First-principles data

Li6WN4 in P42/nmc, positive charge carriers (holes)
functional: r²SCAN+SOC
maximum S²σ/τ at 300 K: 13 ×10¹⁰ W/(m K² s)
maximum S²σ/τ at 600 K: 31 ×10¹⁰ W/(m K² s)
maximum S²σ/τ at 900 K: 43 ×10¹⁰ W/(m K² s)

Ba3Sr3As4P2 in P-62m, holes
functional: r²SCAN+SOC
remark: The undoped crystal's own electrons and holes change the coefficient by 10 μV/K or more up to 10¹⁸ per cm³ at 600 K and up to 10¹⁹ at 900 K, and the second set's often at heavier doping and lower temperature too. Those values, of which some even have their sign reversed, hang on the gap, and on giving electrons and holes the same relaxation time. r2SCAN usually makes a gap too narrow. HSE06 gives these bands a gap of 0.87 eV
largest ratio of power factor to scattering time at 300 K with a thermopower of at least 100 μV/K in magnitude: 3.9 ×10¹⁰ W/(m K² s)